Calculated properties

r²SCAN predicts that orthorhombic KTeF<sub>5</sub> (space group Pbcm, No. 57) has a volume of the conventional unit cell (28 atoms) of 485.2 Å³ and a volume per atom of 17.33 Å³.